DFT results

orthorhombic LaInO3 (Pnma), (110) surface, ending in O (out of LaO) over half a plane of O, La (out of LaO) and O by r²SCAN → filled surface states above valence top 0.24 eV, empty surface states below conduction bottom 0.32 eV, tensile surface stress averaged over directions -0.2 N/m
RbTlO₂ (R3̄m), conduction-band electrons by r2SCAN + spin-orbit coupling → Seebeck coefficient at 900 K (doping 1e+18 per cm³) -489 μV/K, Seebeck coefficient at 900 K (doping 1e+19 per cm³) -295 μV/K, Seebeck coefficient at 900 K (doping 1e+20 per cm³) -125 μV/K